r2SCAN+rVV10 gives tetragonal BaAg₂Sb₂ [#139] a total DOS at the Fermi energy calculated with SOC of 0.36 per eV per atom. GGA-PBEsol predicts that orthorhombic Sc₄O [#64] has a B0 of 77 GPa. r²SCAN predicts that orthorhombic RbTc₂F₁₁ [#72] has a magnitude of e²qQ/h at the Tc site of 27.3 MHz and a highest-frequency Tc NQR line of 4.56 MHz. RPBE predicts that the (010) surface of MgPtSi [Pnma] (remark: on (010), next to Mg, Pt and Si) has a DFT-RPBE H₂ dissociation barrier starting from the gas-phase molecule of 0.51 eV and an ETS for H₂ dissociation in RPBE of 0.51 eV. HSE06 predicts that monoclinic Cs₂TmNpSe₄ [#10] (remark: 4f levels left out) has a calculated energy band gap of 1.50 eV. r²SCAN gives tetragonal Sr₂Au₃Zn₅ [#115] a total DOS at the Fermi energy calculated with SOC of 0.41 per eV per atom. r2SCAN+rVV10 predicts that tetragonal KAuS₂ [#127] has a zz component of the K electric-field-gradient tensor in its principal axis system of 0.89 ×10²¹ V/m², an EFG asymmetry (K) of 0.00, a magnitude of e²qQ/h at the K site of 1.30 MHz, a highest-frequency K NQR line of 0.652 MHz, a zz component of the S electric-field-gradient tensor in its principal axis system of -17.2 ×10²¹ V/m² and an EFG asymmetry (S) of 0.19. r²SCAN predicts that NaTb(SO4)2·H2O [P3121] has a valence-band hole effective mass within the ab plane of 6.8 m_0. r²SCAN gives Sr3Ni3Zn [Cmcm] an interband imaginary permittivity ε″ at 0.5 eV of 62, an interband imaginary permittivity ε″ at 0.75 eV of 36, an interband imaginary permittivity ε″ at 1 eV of 24, an interband imaginary permittivity ε″ at 1.25 eV of 22, an interband imaginary permittivity ε″ at 1.5 eV of 19 and an interband imaginary permittivity ε″ at 2 eV of 14. r2SCAN+rVV10 predicts that monoclinic Na₂InPuBr₈ [#10] has an abs(m_spin) on Pu (SOC) of 4.61 Bohr magnetons. r2SCAN+U gives CsBa2Cr2F11 [I4/mmm] a heat of formation of -3.56 eV/atom. r2SCAN with HSE06 band edges gives H at an interstitial site in orthorhombic Na₂PdO₂ [#71] a ZPL energy for hole capture by the 0 charge state of 1.67 eV, a dFC (hole capture, initial charge state 0) of 0.89 eV, an average phonon energy for hole capture in charge state 0 of 42 meV, a lower limit of the Huang-Rhys parameter for hole capture at q = 0 of 21.2, a classical activation energy for non-radiative capture of a hole by the defect with charge 0 of 0.17 eV and a PL band maximum ħω_max for radiative capture of a VBM hole in charge state 0 of 0.78 eV. r2SCAN+rVV10 gives LaVO₄ (001) covered by HfSiS (001) a smallest cross-interface atomic separation of 2.27 Å and an interface dipole (ID) of 0.593 eV. r²SCAN predicts that MgFeIr2 [Fm-3m] has a density of electronic states g(E) within roughly 0.2 eV on either side of the Fermi level of 0.375 states/eV per atom, a ⟨vF⟩ of 5.733 10⁵ m/s, a spin polarisation of the electronic states near the Fermi level of 45.90 %, a Hill shear modulus of 106.7 GPa, an E_Hill of 273.2 GPa and an elastic stiffness c11 of 308.4 GPa. r2SCAN+rVV10 gives tetragonal InAsS₄ [#82] (T = 600 K) a lattice thermal conductivity κL in the a direction of 1.1 W m⁻¹ K⁻¹, a κL,b of 1.1 W m⁻¹ K⁻¹ and a LTC along the c-axis of 1.5 W m⁻¹ K⁻¹. r²SCAN gives tetragonal As₂O₅ [#92] an ε∞ of 3.37, an ionic part of the relative permittivity of 5.59, an optical index n of 1.83, a birefringence magnitude of 0.048, a sub-bandgap reflectance of 0.087 and an electronic dipole polarizability of 9.04 Å³ per formula unit. r²SCAN predicts that monoclinic CuRh₂Se₄ [#12] has a real part ε1 of the complex permittivity for 633 nm light of 6.6 and an imaginary part of the dielectric constant at a wavelength of 633 nm of 21. GGA-PBEsol gives AuCd [Pnma] (on the lattice of AuGa) a minimum optical phonon frequency ω_min at the Γ point (imaginary modes negative) of 46.27 cm-1. r2SCAN+U predicts that orthorhombic MoPO₄ [#63] has an average phonon frequency of the Mo atoms of 221 cm-1, an average phonon frequency of the P atoms of 647 cm-1 and an average phonon frequency of the O atoms of 531 cm-1. r²SCAN gives trigonal V₄MoMn [#164] an antiferromagnetic transition temperature of 1260 K, a mean-field estimate of the ordering temperature of 2040 K, a Curie–Weiss temperature of -2810 K, a spin-wave bandwidth of 616 meV and a spin-wave velocity along the fastest direction of 170 km/s. r2SCAN with HSE06 band edges predicts that Sb at the Ge position in monoclinic CaMg₃GeN₄ [#8] (chemical potential limit: equilibrium with host decomposition phases) has an energy of formation for net charge +1 with the electron chemical potential at the VBM of 0.99 eV. r²SCAN gives orthorhombic HoPS [#62] (T = 300 K) a cubic anharmonic force as a percentage of the harmonic force at classical thermal displacements of 17, a four-phonon share of heat-carrying phonon scattering in per cent of 5 and a percentage of lattice thermal conductivity from wave-like tunnelling of 3. r2SCAN+rVV10 gives I4/mmm In(101) on I41/a NbO2(100) a smallest cross-interface atomic separation of 2.33 Å and an interface dipole (ID) of 0.0928 eV. r²SCAN predicts that tetragonal HfSnO₄ [#88] has an average QTAIM atomic volume of Hf of 9.7 Å³, an average QTAIM atomic volume of Sn of 10.4 Å³ and an average QTAIM atomic volume of O of 12.0 Å³.